Simulation summary

Task: estimate the r2SCAN meta-GGA result for Ta8W2Mo (C2/m).
Answer: L* 77, a* 0.00, colour coordinate b* 2 and CIELAB chroma C* 2

Q: What does r2SCAN meta-GGA give for W5Mo4Cr (P4/mmm)?
A: The L* is 79, the a* is 0.00, the colour coordinate b* is -2 and the CIELAB chroma C* is 2.

Task: estimate the r2SCAN meta-GGA result for Y4ZnPSe2 (P2/m).
Answer: L* 62, a* 3, colour coordinate b* 0.00 and CIELAB chroma C* 3

Q: What does r2SCAN meta-GGA give for LaRhP (I4_1md)?
A: The L* is 77, the a* is 0.00, the colour coordinate b* is 7 and the CIELAB chroma C* is 7.

Q: What does r2SCAN meta-GGA give for In5Ga2 (P-1)?
A: The L* is 94, the a* is 0.00, the colour coordinate b* is 1 and the CIELAB chroma C* is 1.

Q: What does r2SCAN meta-GGA give for RaAg6Se4 (I4/mmm)?
A: The L* is 62, the a* is -1, the colour coordinate b* is 4 and the CIELAB chroma C* is 5.

Task: estimate the r2SCAN meta-GGA result for La2Zn6Ga3 (P-62m).
Answer: L* 81, a* -2, colour coordinate b* 1 and CIELAB chroma C* 2

Q: What does r2SCAN meta-GGA give for TaRu2Pt (P4/mmm)?
A: The L* is 82, the a* is -2, the colour coordinate b* is -3 and the CIELAB chroma C* is 3.

Task: estimate the r2SCAN meta-GGA result for CaPt4Tl (F-43m).
Answer: L* 81, a* 3, colour coordinate b* -1 and CIELAB chroma C* 3

Q: What does r2SCAN meta-GGA give for Pt2AuZn4 (Cmmm)?
A: The L* is 82, the a* is 0.00, the colour coordinate b* is 10 and the CIELAB chroma C* is 10.

Task: estimate the r2SCAN meta-GGA result for Ca2La2In2N (I41/amd).
Answer: L* 78, a* -1, colour coordinate b* 0.00 and CIELAB chroma C* 1

Task: estimate the r2SCAN meta-GGA result for Ba2PdGa10 (I4/mmm).
Answer: L* 80, a* -1, colour coordinate b* -1 and CIELAB chroma C* 1

Q: What does r2SCAN meta-GGA give for Mg6Cu16Si7 (Fm-3m)?
A: The L* is 82, the a* is -1, the colour coordinate b* is 5 and the CIELAB chroma C* is 5.

Task: estimate the r2SCAN meta-GGA result for Ba2Mg4GaGe3 (P-4m2).
Answer: L* 69, a* -2, colour coordinate b* -9 and CIELAB chroma C* 9

Task: estimate the r2SCAN meta-GGA result for WNiPt2 (Pmmm).
Answer: L* 84, a* 0.00, colour coordinate b* -2 and CIELAB chroma C* 2

Q: What does r2SCAN meta-GGA give for NdIr3B2 (P6/mmm)?
A: The L* is 79, the a* is -1, the colour coordinate b* is 9 and the CIELAB chroma C* is 9.